First-principles data

HSE06 run on SnC in P42/mnm, -0.5% uniaxial strain along [001] (remark: doubtful: the pseudopotential, basis or grid may have caused an error) finished: calculated smallest direct gap = 2.621 eV
HSE06 run on InHBr in C2/m, (110) surface, 12.7 Å film (remark: doubtful: the cells may differ in a second way, such as a distortion that only some of them made, so their differences needn't come from the stated change) finished: calculated smallest direct gap = 3.057 eV
HSE06 run on MgSn2PbTe4 in No. 10, in the MgSn2CdTe4 lattice (remark: doubtful: the gap is so narrow that the bands may be crossed or inverted) finished: calculated smallest direct gap = 0.496 eV
DD-r2SCANH run on CsK3H4 in I4/mmm finished: calculated smallest direct gap = 5.280 eV
HISS run on MgCdZn2S4 in No. 8, (001) plane strained biaxially by +2.4%, remaining dimensions unchanged finished: calculated smallest direct gap = 3.412 eV
HSE06 run on Sn5S2Se2Te in No. 160, +1.2% isotropic strain within the (10-10) plane finished: calculated smallest direct gap = 0.290 eV, energy relative to the unstrained cell = 1.304 meV/atom, mean in-plane stress, positive in tension = 0.590 GPa
HSE06 run on TaNbO5 in No. 6 finished: calculated smallest direct gap = 3.617 eV
r2SCAN0 run on Ga2Sc3N5 in No. 12, +3% isotropic strain within the (010) plane finished: calculated smallest direct gap = 3.947 eV
PBEsol run on HfSi2O6 in No. 21 finished: calculated smallest direct gap = 5.156 eV
HSE06+D3(BJ) run on IrTeBr in P3m1 finished: calculated smallest direct gap = 2.075 eV, hole mass (harmonic mean over directions) = 0.620 m_e
HSE06 run on Ga4PAsSb2 in No. 25 finished: calculated smallest direct gap = 0.695 eV
r2SCAN0 run on BaPH in No. 160 finished: calculated smallest direct gap = 2.821 eV
DD-RSH-CAM run on Sr2IrH5 in No. 107 finished: calculated smallest direct gap = 1.606 eV
B3PW91 run on Pb2Mg4SSe5 in P3m1, on the lattice of Pb2Cd4SSe5 finished: calculated smallest direct gap = 2.378 eV
GW (G0W0 from r2SCAN) run on Na2YBiTe4 in No. 10, (100) plane strained biaxially by +2%, remaining dimensions unchanged finished: calculated smallest direct gap = 2.228 eV
HSE06 run on MgZrTe2 in No. 194 finished: calculated smallest direct gap = 0.642 eV, hole mass (harmonic mean over directions) = 0.674 m_e